| Formula | Symmetry | System | Theory | Result |
|---|---|---|---|---|
| KTaF<sub>6</sub> | No. 225 | at the lattice parameters of TlTaF<sub>6</sub> | HSE06+BSE | binding energy of the lowest direct exciton 5.042 eV; energy of the lowest bright exciton 4.352 eV; refractive index at 589 nm with excitons 1.377 |
| Zn3Ta2O8 | C2/c | (001) surface, ending in half a plane of Zn over O, O, Ta, 2 O, Zn, 2 O, Ta, O, O, 2 Zn and O, from the bulk band edges | DFT (r2SCAN) | surface ionization energy 7.76 eV |
| Y<sub>2</sub>Pd<sub>2</sub>Cu<sub>15</sub> | No. 166 | - | DFT (r2SCAN) | mean Bader charge (Y) 1.80 e; mean Bader charge (Pd) -0.47 e; mean Bader charge (Cu) -0.18 e |
| C<sub>5</sub>H<sub>6</sub>N<sub>2</sub>O<sub>4</sub> | No. 15 | - | r²SCAN+rVV10 | elastic constant (C11) 39.6 GPa; elastic constant (C12) 8.1 GPa; elastic constant (C13) 10.1 GPa; elastic constant (C22) 37.2 GPa; elastic constant (C23) 4.3 GPa; elastic constant (C33) 23.6 GPa |